DFT results

When SrPdSn4 [Cmcm] is calculated with r2SCAN, the energy above the convex hull is 66 meV per atom, the cohesive energy per atom is 3.58 eV/atom, the total DOS at the Fermi energy is 0.46 per eV per atom, the unrenormalized Sommerfeld coefficient γ0 is 6.48 mJ/(mol K²), the theoretical density is 7.14 g/cm^3 and the heat of formation with spin-orbit effects included is -0.423 eV/atom.
When Sr2Ag3Al4Sn [#115] is calculated with r2SCAN, the energy above the convex hull is 69 meV per atom, the cohesive energy per atom is 3.27 eV/atom, the total DOS at the Fermi energy is 0.38 per eV per atom, the unrenormalized Sommerfeld coefficient γ0 is 9.0 mJ/(mol K²), the theoretical density is 5.33 g/cm^3 and the heat of formation with spin-orbit effects included is -0.292 eV/atom.